Computed values

RuBi6O12(1-10) surface [P-1] (terminated by Bi over O) was studied in r2SCAN meta-GGA, where its surface energy equals 0.3 J/m².
The (110) surface of Pt2GeP2S [Pm] was studied in r2SCAN meta-GGA, where its surface energy equals 1.2 J/m².
Within r2SCAN meta-GGA, Ir2SrBa2O9(20-1) surface [Cm] (remark: may be polar) is found to have a surface energy of 0.7 J/m².
Within r²SCAN+rVV10, PdGe2(100) surface [Pa-3] is found to have a surface energy of 0.8 J/m².
Within r2SCAN meta-GGA, RhAsS(110) surface [P213] (film thickness 4.1 Å) is found to have a surface energy of 1.5 J/m².
SnGaAu2La(100) surface [P4/nmm] (terminated by SnGaAu2La over SnGaAu2La) was studied in r2SCAN meta-GGA, where its surface energy equals 1.0 J/m².
Within r2SCAN meta-GGA, the (111) surface of ZrO2 [Pca21] is found to have a surface energy of 1.4 J/m². Measurements on ZrO2 (monoclinic, P21/c) find a mean surface energy of 3.4 J/m² (surface enthalpy, anhydrous surface, averaged over facets, calorimetry on nanoparticles).
Within r2SCAN meta-GGA, BaSiSe3(001) surface [C2/m] (film thickness 21.3 Å) is found to have a surface energy of 0.2 J/m².
Al5KSb4Te2(001) surface [I-4m2] was studied in r²SCAN+rVV10 (remark: may be polar), where its surface energy equals 0.7 J/m².
Within rMS-RPBEl, Ta2Ti2C3(001) surface [C2/m] (film thickness 10.4 Å) (remark: doubtful: it includes the strain energy of another functional's geometry) is found to have a surface energy of 2.3 J/m².
Within optB88-vdW, Sn6Rh4Ba(001) surface [I-42m] (film thickness 9.6 Å) (remark: doubtful: it includes the strain energy of another functional's geometry) is found to have a surface energy of 0.9 J/m².
Within r2SCAN meta-GGA, ordered Ga0.75Al0.25N(110) surface [I-42m] is found to have a surface energy of 2.2 J/m².
Within r²SCAN+rVV10, GaAuMg(11-21) surface [P-62m] is found to have a surface energy of 1.1 J/m².
Within r2SCAN meta-GGA, Mn3V3Si2(0001) surface [R3m] is found to have a surface energy of 2.4 J/m².
Within optB88-vdW, Sr6GeN2(010) surface [C2/m] (film thickness 10.5 Å) (remark: doubtful: it includes the strain energy of another functional's geometry) is found to have a surface energy of 0.5 J/m².
Ga2Sc(001) surface [Imma] was studied in r2SCAN meta-GGA, where its surface energy equals 1.2 J/m².